First-principles data

| crystal | symmetry | theory | result |
|---|---|---|---|
| WTiN2 | P-3m1 | DFT (PBE) | volume of the conventional unit cell (4 atoms) 39.77 Å³ |
| ScFClI | R3m | rVV10 | volume of the conventional unit cell (hexagonal axes) 265.8 Å³; number of atoms in the cell 12 |
| CuAg2Sn4 | C2/m | optPBE-vdW | volume of the conventional unit cell (14 atoms) 325.0 Å³ |
| Co2ZnAl | Fm-3m | r2SCAN meta-GGA | volume of the conventional unit cell 183.7 Å³; number of formula units Z 4 |
| Cr2SeTe | P-6m2 | MACE-MPA-0 (machine-learned potential) | volume of the conventional unit cell (4 atoms) 85.39 Å³ |
| Li3Ba2SrP3 | R32 | GAM | volume of the conventional unit cell (hexagonal axes) 676.4 Å³; number of formula units Z 3 |
| PtSiS3 | C2/m | rVV10 | volume of the conventional unit cell 427.5 Å³; number of formula units Z 4; volume per atom 21.37 Å³ |
| Ba3ZrTi2O9 | Amm2 | TPSS | volume of the conventional unit cell (30 atoms) 413.1 Å³; volume per atom 13.77 Å³ |